We ran r2SCAN meta-GGA on Al1 Cu4 In3 Se8 in P1 (at T = 300 K) and found that its upper cut-off frequency enclosing 50% of the integrated spectral thermal conductivity κ(ω) is 25 cm-1 and its upper cut-off frequency enclosing 90% of the integrated spectral thermal conductivity κ(ω) is 47 cm-1.